Task: estimate the r2SCAN+rVV10 result for cinnabar (mercury sulfide) (No. 152).
Answer: cell volume V (Z = 3) 142.9 Å³

Q: What does DFT (r2SCAN) give for Cs₂PbTa₂O₇ (No. 44)?
A: The volume of the conventional unit cell is 395.5 Å³ and the number of formula units Z is 2.

Q: What does MACE-MPA-0 (machine-learned potential) give for Mn₂FeIn (No. 216) (remark: not the ground state)?
A: The unit cell volume (16 atoms) is 231.5 Å³ and the volume per atom is 14.47 Å³.

Task: estimate the DFT-PBEsol result for LaY₃S₄ (No. 221).
Answer: unit cell volume (8 atoms) 171.6 Å³

Q: What does DFT (r2SCAN) give for Sc₂AlSi₂ (No. 127)?
A: The cell volume (10 atoms) is 173.1 Å³.

Task: estimate the revTPSS result for TiAu₅ (No. 189).
Answer: cell volume V (6 atoms) 100.2 Å³

Q: What does rev-vdW-DF2 give for Ge₅Si₃ (No. 156)?
A: The unit cell volume is 180.3 Å³ and the number of atoms in the cell is 8.

Q: What does PET-OMat-S (machine-learned potential) give for TaNb3Pt (Cm)?
A: The cell volume (Z = 2) is 176.0 Å³ and the volume per atom is 17.60 Å³.

Q: What does optB88-vdW give for Nb₃AsP₂ (No. 43)?
A: The unit cell volume is 811.6 Å³ and the number of formula units Z is 8.

Task: estimate the r2SCAN+U result for SrFe₃O(PO₄)₃ (No. 11).
Answer: volume of the unit cell (Z = 2) 494.0 Å³

Q: What does DFT (r2SCAN) give for SrIrF₆·2H₂O (No. 14)?
A: The volume of the unit cell is 646.2 Å³ and the number of atoms in the cell is 56.

Task: estimate the DFT (r2SCAN) result for La3InC (Pm-3m).
Answer: unit-cell volume 144.8 Å³ and number of atoms in the cell 5